Calculated properties

We ran r2SCAN on TlCuMnS₃ (thallium copper manganese sulfide) (space group P2₁/m) and found that its states at the Fermi level per eV per atom of its element (Tl 6s) is 0.032, its states at the Fermi level per eV per atom of its element (Tl 6p) is 0.12, its states at the Fermi level per eV per atom of its element (Cu 3d) is 0.33, its states at the Fermi level per eV per atom of its element (Mn 3d) is 0.36 and its states at the Fermi level per eV per atom of its element (S 3p) is 0.32.

We ran r2SCAN on Ce3Al (space group Pm-3m) and found that its states at the Fermi level per eV per atom of its element (Ce 5d) is 0.57, its states at the Fermi level per eV per atom of its element (Ce 4f) is 1.44 and its states at the Fermi level per eV per atom of its element (Al 3p) is 0.24.

When the Cr-Au-Al compound CrAu₈Al₂ (space group C2/m) is calculated with r2SCAN, the states at the Fermi level per eV per atom of its element (Cr 3d) is 0.57, the states at the Fermi level per eV per atom of its element (Au 5d) is 0.078 and the states at the Fermi level per eV per atom of its element (Al 3p) is 0.32.

When V4AuGeC2 (space group P-6m2) is calculated with r2SCAN, the states at the Fermi level per eV per atom of its element (V 3d) is 1.01, the states at the Fermi level per eV per atom of its element (Au 5d) is 0.27, the states at the Fermi level per eV per atom of its element (Ge 4s) is 0.057, the states at the Fermi level per eV per atom of its element (Ge 4p) is 0.29 and the states at the Fermi level per eV per atom of its element (C 2p) is 0.086.

When SrPdGa (space group P21/c) is calculated with r2SCAN, the states at the Fermi level per eV per atom of its element (Sr 4d) is 0.27, the states at the Fermi level per eV per atom of its element (Pd 4d) is 0.12, the states at the Fermi level per eV per atom of its element (Ga 4s) is 0.030 and the states at the Fermi level per eV per atom of its element (Ga 4p) is 0.55.

When PaAgSbN (space group P4/nmm) is calculated with r2SCAN, the states at the Fermi level per eV per atom of its element (Pa 6d) is 0.043, the states at the Fermi level per eV per atom of its element (Pa 5f) is 0.28, the states at the Fermi level per eV per atom of its element (Ag 4d) is 0.004, the states at the Fermi level per eV per atom of its element (Sb 5s) is 0.002, the states at the Fermi level per eV per atom of its element (Sb 5p) is 0.015 and the states at the Fermi level per eV per atom of its element (N 2p) is 0.002.

We ran r2SCAN on the Sm-Pd-In compound SmPdIn (space group P6̄2m) and found that its states at the Fermi level per eV per atom of its element (Sm 5d) is 1.17, its states at the Fermi level per eV per atom of its element (Pd 4d) is 0.23, its states at the Fermi level per eV per atom of its element (In 5s) is 0.041 and its states at the Fermi level per eV per atom of its element (In 5p) is 1.02.

When the Sc-Pd-Bi compound ScPd₁₂Bi₃ (space group P4/mmm) is calculated with r2SCAN, the states at the Fermi level per eV per atom of its element (Sc 3d) is 0.27, the states at the Fermi level per eV per atom of its element (Pd 4d) is 0.38, the states at the Fermi level per eV per atom of its element (Bi 6s) is 0.047 and the states at the Fermi level per eV per atom of its element (Bi 6p) is 0.86.

When Cu7Ag (space group I4/mmm) is calculated with r2SCAN, the states at the Fermi level per eV per atom of its element (Cu 3d) is 0.091 and the states at the Fermi level per eV per atom of its element (Ag 4d) is 0.054.

When the Cu-Al-Sn compound Cu₆AlSn (space group Pmm2) is calculated with r2SCAN, the states at the Fermi level per eV per atom of its element (Cu 3d) is 0.097, the states at the Fermi level per eV per atom of its element (Al 3p) is 0.43, the states at the Fermi level per eV per atom of its element (Sn 5s) is 0.082 and the states at the Fermi level per eV per atom of its element (Sn 5p) is 0.42.

When Ca2La2In2N (space group I41/amd) is calculated with r2SCAN, the states at the Fermi level per eV per atom of its element (Ca 3d) is 0.25, the states at the Fermi level per eV per atom of its element (La 5d) is 0.77, the states at the Fermi level per eV per atom of its element (La 4f) is 0.075, the states at the Fermi level per eV per atom of its element (In 5s) is 0.039, the states at the Fermi level per eV per atom of its element (In 5p) is 0.21 and the states at the Fermi level per eV per atom of its element (N 2p) is 0.034.

We ran r2SCAN on Y6In2O (space group Fm-3m) and found that its states at the Fermi level per eV per atom of its element (Y 4d) is 0.91, its states at the Fermi level per eV per atom of its element (In 5s) is 0.004, its states at the Fermi level per eV per atom of its element (In 5p) is 0.14 and its states at the Fermi level per eV per atom of its element (O 2p) is 0.086.

When Ti₃Fe₄P₄ (titanium iron phosphide) (space group Immm) is calculated with r2SCAN, the states at the Fermi level per eV per atom of its element (Ti 3d) is 0.73, the states at the Fermi level per eV per atom of its element (Fe 3d) is 0.85 and the states at the Fermi level per eV per atom of its element (P 3p) is 0.084.

We ran r2SCAN on the La-Nb-Sn compound LaNb₆Sn₅ (space group R3̄m) and found that its states at the Fermi level per eV per atom of its element (La 5d) is 0.19, its states at the Fermi level per eV per atom of its element (La 4f) is 0.065, its states at the Fermi level per eV per atom of its element (Nb 4d) is 0.66, its states at the Fermi level per eV per atom of its element (Sn 5s) is 0.012 and its states at the Fermi level per eV per atom of its element (Sn 5p) is 0.14.

When NbSeTe (space group R3m) is calculated with r2SCAN+rVV10, the states at the Fermi level per eV per atom of its element (Nb 4d) is 0.84, the states at the Fermi level per eV per atom of its element (Te 5s) is 0.009, the states at the Fermi level per eV per atom of its element (Te 5p) is 0.073 and the states at the Fermi level per eV per atom of its element (Se 4p) is 0.20.

When La2Mg12Pt7 (space group P-6) is calculated with r2SCAN, the states at the Fermi level per eV per atom of its element (La 5d) is 0.88, the states at the Fermi level per eV per atom of its element (La 4f) is 0.081 and the states at the Fermi level per eV per atom of its element (Pt 5d) is 0.14.